First-principles data

With r2SCAN, we obtain for Ba₂Cu₆As₃ in C2/m a volume of the conventional unit cell (22 atoms) of 452.8 Å³.
With MACE-MPA-0 (machine-learned potential), we obtain for SrNbNO₂ in P4mm (remark: doubtful: it relaxed to a cell whose proportions differ from the given one's by over 8%) a volume of the conventional unit cell of 70.29 Å³ and a number of atoms in the cell of 5.
With rev-vdW-DF2, we obtain for LaPtPb₃ in I4mm a volume of the conventional unit cell (Z = 2) of 296.1 Å³.
Calculations on Cs2P3 in Fmmm with r2SCAN+rVV10 yield a volume of the conventional unit cell of 1400 Å³ and a number of formula units Z of 8.